DFT results

r²SCAN run on Na3Li3In2F12 garnet finished: field gradient Vzz (F) = 6.68 ×10²¹ V/m², field gradient's asymmetry (F) = 0.13